[DFT-r2SCAN] Fe6PtPd [Cm] (remark: doubtful: it relaxed to a cell whose proportions differ from the given one's by over 8%): volume of the unit cell (48 atoms) = 626.0 Å³
[DFT-r2SCAN] CsYAu4 [P6/mmm]: volume of the unit cell (6 atoms) = 169.1 Å³
[r²SCAN+SOC] MgPd₄Sn₂ [R3̄m]: volume of the unit cell (hexagonal axes) = 377.0 Å³, number of formula units Z = 3
[PET-OMat-S (machine-learned potential)] AgSb₃Sn [Cm]: volume of the unit cell = 257.6 Å³, number of atoms in the cell = 10, volume per atom = 25.76 Å³
[DFT-PBE] GdInO₃ [C2/m]: volume of the unit cell = 299.1 Å³, number of formula units Z = 4
[DFT (LDA)] Cu₃W₂Zn [P4/mmm]: volume of the unit cell = 76.06 Å³, number of atoms in the cell = 6, volume per atom = 12.68 Å³
[SevenNet-0 (machine-learned potential)] CrRh₅ [Amm2]: volume of the unit cell (Z = 2) = 167.4 Å³
[DFT-PBEsol] Ti3Mn3IrRh2Sn3 [Imm2]: volume of the unit cell (Z = 2) = 348.1 Å³